Computed values

r²SCAN + SOC predicts that CB electrons in alpha-CsPbCl<sub>3</sub> has a (PF/τ)_max (900 K, abs(S) ≥ 100 μV/K) of 9.5 ×10¹⁰ W/(m K² s).